Simulation summary

* columbite-type magnesium metavanadate: DFT-r2SCAN rms displacement along one axis at 0 K (Mg) 0.053 Å, rms displacement along one axis at 0 K (V) 0.037 Å, rms displacement along one axis at 0 K (O) 0.054 Å